First-principles data

crystal & space group & theory & magnetization M [Bohr magnetons per atom] \\
\hline
IrLaO$_6$Sb & No. 149 & r2SCAN meta-GGA & 0.11 \\
Cu2TaF8 & P-3m1 & r2SCAN+U & 0.09 \\